- rhombohedral Al3CaSr2 (No. 166): DFT (r2SCAN) cell volume (hexagonal axes) 510.8 Å³, number of atoms in the cell 18, volume per atom 28.38 Å³
- cubic Be4CuLi (No. 216): DFT (r2SCAN) cell volume (24 atoms) 219.1 Å³
- CdAlInTe4 (I-4): PET-OMat-S+D3(BJ) (machine-learned potential) cell volume (14 atoms) 462.5 Å³
- tetragonal TiGeAs (No. 129): DFT (r2SCAN) cell volume (6 atoms) 99.48 Å³
- hexagonal SnAlSr (No. 194): DFT (PBEsol) cell volume 332.3 Å³, number of formula units Z 4
- monoclinic Ni2PdPt (No. 12): MACE-MPA-0 (machine-learned potential) cell volume (Z = 2) 108.0 Å³
- rock-salt aluminium arsenide: LAK cell volume 147.5 Å³, number of atoms in the cell 8
- monoclinic In3AlTe8 (No. 8): r²SCAN+D3(BJ) cell volume 762.6 Å³, number of formula units Z 2
- triclinic ScCuCsBr6 (No. 1): r²SCAN+rVV10 cell volume 280.1 Å³, number of formula units Z 1
- rhombohedral ThSmCN (No. 160): DFT (r2SCAN) cell volume (hexagonal axes, Z = 3) 215.0 Å³
- WAl12 (Im-3): DFT (r2SCAN) cell volume (Z = 2) 429.3 Å³
- monoclinic potassium tantalum fluoride (No. 14): DFT (r2SCAN) cell volume (40 atoms) 622.8 Å³
- hexagonal PdSrSb (No. 194): hybrid DFT (HSE06) cell volume 165.1 Å³, number of formula units Z 2
- chalcopyrite AlGaN2: DFT (PBEsol) cell volume 174.6 Å³, number of formula units Z 4, volume per atom 10.91 Å³
- trigonal In17EuSbSe8S9 (No. 156): r²SCAN+rVV10 cell volume 1144 Å³, number of formula units Z 1
- monoclinic Zn3HgS2Se2 (No. 6): PET-MAD-S 1.6 (machine-learned potential) cell volume 181.6 Å³, number of formula units Z 1, volume per atom 22.70 Å³
- monoclinic Ga2InAsP2 (No. 9): r²SCAN+rVV10 cell volume 540.1 Å³, number of formula units Z 4
- hexagonal Al3Ag2Sc (No. 191): DFT (PBEsol) cell volume (6 atoms) 105.6 Å³, volume per atom 17.60 Å³
- Al4PAs3 (Amm2): DFT (r2SCAN) cell volume 355.9 Å³, number of atoms in the cell 16
- trigonal Mo2V (No. 164): hybrid DFT (HSE06) cell volume 43.66 Å³, number of formula units Z 1
- triclinic Au2SnH8 (No. 2): rev-vdW-DF2 cell volume (11 atoms) 125.4 Å³
- D022 Pd3Ta: DFT (r2SCAN) cell volume 121.4 Å³, number of formula units Z 2
- cubic HfGe (No. 225): DFT (PBEsol) cell volume 154.5 Å³, number of atoms in the cell 8
- BiInSb2Te6 (Cm): PBE+D3(BJ) cell volume (Z = 2) 633.8 Å³